Calculated properties

Sc3BC3 [#63], spin-orbit: if heavy
functional: isotropic Eliashberg theory in r²SCAN
superconducting temperature by isotropic Eliashberg theory in r2SCAN, with any correction for spin-orbit coupling: 0.0 K